Simulation summary

* Ti3MoN4 in Pm-3m: DFT (r2SCAN) shear modulus 167 GPa, Young's modulus 425 GPa
* monoclinic Rb2Tl2PdO6 in C2/m: DFT (r2SCAN) shear modulus 31.6 GPa, Young's modulus 83.0 GPa, Poisson ratio 0.31, density 7.00 g/cm³, hydrostatic bulk modulus 69.5 GPa, universal anisotropy index 1.5
* trigonal MnFe3GeTe2Br2 in P3m1: DFT (r2SCAN) shear modulus 10 GPa, Young's modulus 28 GPa
* trigonal LaRhIrO6 in P-31c: DFT (r2SCAN) shear modulus 45.2 GPa, Young's modulus 123 GPa, Poisson ratio 0.36, density 7.24 g/cm³, hydrostatic bulk modulus 144 GPa, universal anisotropy index 0.68